Calculated properties

| Formula | Space group | Case | Functional | Remark | Result |
|---|---|---|---|---|---|
| GaAl7N8 | P3m1 | -2.25% biaxial strain in the (0001) plane, other dimensions held | GGA-PBE | - | m_h* (harmonic average over directions) 0.756 m_e; energy relative to the unstrained structure 17.94 meV/atom; average of the two in-plane principal stresses (tension taken as positive) -12.25 GPa |
| Cr8Al3B6 | Cmmm | - | r2SCAN meta-GGA | the magnetic order is undecided | max. atomic moment 1.99 μ_B; saturation magnetisation μ_0M_s 0.22 T; absolute value of the spin polarization at E_F 34 % |
| CdZnCl4 | C2/m | 2D form, 1 layer | PBE+D3(BJ) | - | cleavage energy E_cl 0.2 J m⁻² |
| AcCmO3 | P3m1 | - | r2SCAN meta-GGA | - | density ρ 10.39 g/cc; formation energy with respect to competing phases 23 meV/atom; E_coh 6.69 eV atom⁻¹ |
| Sb4SeTe5 | C2/m | - | PBE+D3(BJ) | - | mean atomic volume 30 Å³/atom |
| YPd2 | Imma | (110) surface | r2SCAN meta-GGA | - | γ_surf 1.3 J m⁻² |
| Pd2B | P-3m1 | - | r2SCAN meta-GGA | - | flat-surface solar absorptance 38 %; Q_LSP (−ε′/ε″) at 633 nm 0.00; reflectance (633 nm) 46 %; T_vis (daylight, 10 nm thick film) 36 % |
| cubic BaTiO3 | Pm-3m | +1.5% shear strain between [110] and [001] | rigid-ion Morse (force field) | - | lowest q = 0 optical phonon frequency ν_opt (minus sign if imaginary) 187.3 cm⁻¹ |
| Ba2PtIrN2 | Pmmm | - | GGA-PBEsol | - | resistivity of a square wire of width 8 nm at 300 K, including spin-orbit coupling 6.1 μΩ cm |
| antiperovskite Y3AlC | - | - | r2SCAN meta-GGA | - | Q_LSP (−ε′/ε″) at 633 nm 0.00; reflectance (633 nm) 43 %; absolute reflectance anisotropy between polarizations at 633 nm 0 points |
| CaNiGe | P4/nmm | - | r2SCAN meta-GGA | - | density ρ 4.98 g/cc; E_coh 4.10 eV atom⁻¹; N(E_F) 0.69 per eV per atom |
| Ta2WN3 | P-6 | on the lattice of Ta2NbN3 | GGA-PBEsol | - | average DOS within approximately ±0.2 eV of the Fermi level 0.377 states/eV per atom; isotropically averaged Drude plasma energy 4.370 eV; ab-plane unscreened plasma frequency 4.553 eV; c-axis Drude plasma frequency 3.978 eV; direction-averaged ρλ 12.77 10⁻¹⁶ Ω m²; resistivity–mean free path product in the basal plane 11.52 10⁻¹⁶ Ω m² |
| MgZn2Se3 | I-4m2 | - | DFT-LDA | - | m_h* (harmonic average over directions) 0.296 m_e; isotropic shear modulus μ (Hill approximation) 24.08 GPa; isotropic Young's modulus in the Voigt–Reuss–Hill (VRH) scheme 64.21 GPa; elastic tensor component C11 106.0 GPa; elastic tensor component C12 32.20 GPa |
| CaC2-type strontium dicarbide | - | -1% uniaxial strain along [110] | r2SCAN meta-GGA | - | mean transverse strain ε_trans 0.127 % |
| YGa2 | P6/mmm | - | r2SCAN+rVV10 | - | spectral bandwidth of optical hyperbolicity 0.00 eV; CIE 1976 a,b chroma 3; lightness index L* 74; CIELAB red–green component -1; CIE 1976 colour parameter b* 3; plasma energy (minimum over polarisation directions) 4.24 eV |
| Lu4B2O9 | P21/c | - | HSE06 hybrid DFT | - | formation energy per atom -3.3 eV atom⁻¹ |
| SnO grown at 270 °C (anion share 1) with Na at a doping level of 10^19.55 cm⁻³ | - | - | VASP (PBEsol with hybrid band edges) | - | log10 of the hole concentration in cm⁻³ 19.41; log10 of the compensating charge concentration in cm⁻³ 13.8 |
| aluminium nitride | - | neutral interstitial lithium atom, 36-atom cell, Al-rich | SevenNet-l3i5+D3(BJ) (machine-learned potential) | - | energy of formation 1.8 eV |
| Ti(PO4)F | C2/c | - | r2SCAN+rVV10 | - | modulus of rigidity (G) 59 GPa; Young's modulus 141 GPa |
| V3AlC | Pm-3m | - | r2SCAN meta-GGA | - | max. atomic moment 1.00 μ_B; saturation magnetisation μ_0M_s 0.38 T; absolute value of the spin polarization at E_F 57 %; FM stabilisation energy against the most favourable competing order -22 meV per magnetic atom |
| VIr3Ge4 | Pm | - | r2SCAN meta-GGA | - | formation energy per atom -0.3 eV atom⁻¹ |
| ScHfN2 | R-3m | - | r2SCAN meta-GGA | - | net magnetic moment μ 0.0 μ_B/atom |
| SnGeSeS | Pm | 4 + 4 superlattice | revPBE | doubtful | effective mass of electrons 0.24 m_e |
| NaSr5Si2Bi | Imm2 | - | r2SCAN meta-GGA | - | density ρ 3.53 g/cc; formation energy with respect to competing phases 57 meV/atom; E_coh 2.99 eV atom⁻¹ |
| zinc blende SiGe | - | -1% biaxial strain in the (001) plane | BLYP | - | m_h* (harmonic average over directions) 0.102 m_e; energy relative to the unstrained structure 2.030 meV/atom; average of the two in-plane principal stresses (tension taken as positive) -1.368 GPa |
| MoSTe | - | sheet, two layers, parallel, Te over a hollow | PET-OMat-S+D3(BJ) (machine-learned potential) | - | adhesion energy between the two layers 0.618 J m⁻² |
| SbSe2I7 | P21/m | - | r2SCAN+D4 | - | net magnetic moment μ 0.0 μ_B/atom |
| NaZnAs | P4/nmm | - | DFT-LDA | - | mean atomic volume 19 Å³/atom |
| Rh4CuAl3 | Im-3m | - | r2SCAN meta-GGA | - | modulus of rigidity (G) 108 GPa; Young's modulus 277 GPa |
| KHgTl | Pnma | - | r2SCAN meta-GGA | - | density ρ 7.46 g/cc; formation energy with respect to competing phases -12 meV/atom; E_coh 1.37 eV atom⁻¹; N(E_F) 0.34 per eV per atom |
| Hf2ZrS6 | C2/m | 2D form, 2 layers | DFT-LDA | - | cleavage energy E_cl 0.3 J m⁻² |
| RbSrTe4 | P4/nbm | - | r2SCAN meta-GGA | - | density ρ 4.87 g/cc; formation energy with respect to competing phases 43 meV/atom; E_coh 2.95 eV atom⁻¹; N(E_F) 0.22 per eV per atom |